{"formula": "4H-SiC/Al0.7Ba0.3O1.35 interface", "xc": "r2SCAN with hybrid band edges", "remark": "a learned potential made the glass", "hole injection barrier [eV]": 2.291}
{"formula": "Os/HfO2", "xc": "r2SCAN with HSE06 band edges", "remark": "a learned potential made the glass; doubtful", "ΦBp [eV]": 3.47}
{"formula": "crystalline TaN/HfO2, with 2 O/nm² at the interface", "xc": "r2SCAN with HSE06 band edges", "remark": "a learned potential made the glass; doubtful", "ΦBp [eV]": 2.936}
{"formula": "graphite contact to Bi2Te3 monolayer", "xc": "r2SCAN+rVV10 with HSE06 band edges", "remark": "this method failed a lab check: a barrier's change between two contacts, against spectra", "ΦBp [eV]": 1.08}
{"formula": "4H-SiC/Be0.9In0.1O1.05 interface", "xc": "r2SCAN with hybrid band edges", "remark": "a learned potential made the glass", "hole injection barrier [eV]": 2.55}
{"formula": "crystalline HfW/HfO2, with 7 O/nm² at the interface", "xc": "r2SCAN with HSE06 band edges", "remark": "a learned potential made the glass; doubtful", "ΦBp [eV]": 4.065}
{"formula": "4H-SiC/Sc0.6Hf0.4O1.7 interface", "xc": "r2SCAN with hybrid band edges", "remark": "a learned potential made the glass", "hole injection barrier [eV]": 2.20}
{"formula": "MAX-phase Ti2AlN(0001) on spinel MgSc2S4(100)", "xc": "r2SCAN+rVV10 with HSE06 band edges", "remark": "this method failed a lab check: a barrier's change between two metals on one substrate", "ΦBp [eV]": 2.35}
{"formula": "NbSn/HfSiO4", "xc": "r2SCAN with HSE06 band edges", "remark": "a learned potential made the glass; doubtful", "ΦBp [eV]": 4.048}
{"formula": "Ag3W/HfO2", "xc": "r2SCAN with HSE06 band edges", "remark": "a learned potential made the glass; doubtful", "ΦBp [eV]": 3.834}
{"formula": "Ge(001)/HfO2 interface", "xc": "r2SCAN with dielectric-dependent hybrid r2SCAN band edges", "remark": "a learned potential made the glass; this method failed its lab check", "hole injection barrier [eV]": 3.46, "internal photoemission barrier [eV]": 2.83, "measured": "the interface of Ge with HfO2: valence band offset 3 eV (Ge's edge is the higher, film, oxide grown by MOCVD, internal photoemission)"}
{"formula": "GaN/Al0.5B0.5O0.91N0.39 interface", "xc": "r2SCAN with hybrid band edges", "remark": "a learned potential made the glass", "hole injection barrier [eV]": 0.308}
{"formula": "crystalline HfWN2/HfSiO4", "xc": "r2SCAN with HSE06 band edges", "remark": "a learned potential made the glass; doubtful", "ΦBp [eV]": 3.901}
{"formula": "largely disordered Pd3Be/ZrO2, with 4.5 O/nm² at the interface", "xc": "r2SCAN with HSE06 band edges", "remark": "a learned potential made the glass; doubtful", "ΦBp [eV]": 2.576}
{"formula": "crystalline MoSc/ZrO2", "xc": "r2SCAN with HSE06 band edges", "remark": "a learned potential made the glass; doubtful", "ΦBp [eV]": 4.27}
{"formula": "GaN/La0.7B0.3O1.5 interface", "xc": "r2SCAN with hybrid band edges", "remark": "a learned potential made the glass", "hole injection barrier [eV]": 0.795}